First-principles data

[GGA-PBEsol] LaYAu2Bi4 [P4mm, no. 99], [100] axis strained uniaxially by +2% (remark: doubtful): first-shell Bi bond distance (max.) = 3.871 angstrom
[r²SCAN+U] LiMoF4 [Cmmm]: density ρ = 4.14 g cm⁻³
[r²SCAN] Rh2AgH2 [I4/mmm]: calculated bandgap = 0.00 eV
[r²SCAN+U] monoclinic sodium cobalt orthosilicate: calculated bandgap = 3.18 eV
[r²SCAN+rVV10] CaCdGe [P-62m]: formation energy = -0.59 eV/atom
[r²SCAN] Li2SrCaN2 [P-4m2, no. 115]: density ρ = 2.83 g cm⁻³, formation energy ΔEcp relative to the most competing phases = 4 meV/atom, cohesive energy Ec = 3.46 eV/atom
[r²SCAN+rVV10] Rb2KMnCl5 [P4/mmm]: density ρ = 2.75 g cm⁻³, formation energy ΔEcp relative to the most competing phases = 23 meV/atom, cohesive energy Ec = 3.50 eV/atom
[GGA-PBE] SnS2O7 [C2, no. 5]: density ρ = 2.76 g cm⁻³, cohesive energy Ec = 4.37 eV/atom
[GGA-PBEsol] TiNbC2 [P-3m1, no. 164]: resistivity ρ at 300 K = 44.7 uOhm cm
[r²SCAN+rVV10] Rb6CdBr8F32 [P422]: average volume per atom = 18.1 Å³ per atom
[GGA-PBE] PdAl2(111) slab [Fm-3m, no. 225], 17.2 Å thick film: mean nearest-neighbor separation = 2.542 angstrom, film thickness (nucleus to nucleus) = 14.77 angstrom, closest atom–atom distance = 2.492 angstrom
[r²SCAN+rVV10] CsNa2BP2 [I4/mmm, no. 139]: density ρ = 2.59 g cm⁻³, cohesive energy Ec = 3.27 eV/atom